Simulation summary

Cu3K3As2 [R-3m, #166], temperature: 600, doping: 20 | scattering in proportion to the density of states in r²SCAN with spin-orbit coupling | thermopower at 600 K for electron doping of 10²⁰ cm⁻³ in the DOS scattering model -151 μV/K | Seebeck coefficient at 600 K and a hole concentration of 10²⁰ cm⁻³ (scattering rate proportional to the DOS) 198 μV/K